Computed values

When Tl2CdSnS4 [#121] is calculated with DFT (r2SCAN), the volume of the conventional unit cell is 419.4 Å³, the number of formula units Z is 2 and the volume per atom is 26.21 Å³.

We ran MACE-MPA-0 (machine-learned potential) on Si-III and found that its cell volume is 294.5 Å³ and its number of atoms in the cell is 16.

When MgGeP2 [#166] is calculated with DFT (r2SCAN), the conventional cell volume (hexagonal axes) is 212.1 Å³, the number of formula units Z is 3 and the volume per atom is 17.68 Å³.

When Cd3ZnS4 [#166] is calculated with DFT (PBEsol), the unit cell volume (hexagonal axes) is 449.8 Å³ and the number of formula units Z is 3.

We ran r²SCAN+rVV10 on KNa2BiF6 [#7] and found that its unit cell volume (Z = 2) is 269.8 Å³.

When ε-ZrH2 [#139] is calculated with PET-OMAD-S (machine-learned potential), the unit cell volume (6 atoms) is 53.58 Å³.

We ran DFT (r2SCAN) on CdGa2SnO6 [#15] and found that its cell volume is 550.3 Å³, its number of formula units Z is 4 and its volume per atom is 13.76 Å³.

When Ga2GeAs2 [#160] is calculated with DFT (r2SCAN), the unit cell volume (hexagonal axes) is 684.3 Å³ and the number of formula units Z is 6.

When La6Bi3PSe2 [#12] is calculated with DFT (PBEsol), the unit cell volume (24 atoms) is 743.8 Å³.

We ran PET-MAD-S 1.6 (machine-learned potential) on sudburyite (PdSb) [P63/mmc] and found that its conventional cell volume (Z = 2) is 83.25 Å³.

When Ba2PtO3 [Immm] is calculated with DFT (r2SCAN), the conventional cell volume (12 atoms) is 211.7 Å³ and the volume per atom is 17.64 Å³.

When AlGaAs2 [#31] is calculated with PET-OMat-S (machine-learned potential), the unit cell volume is 189.4 Å³ and the number of atoms in the cell is 8.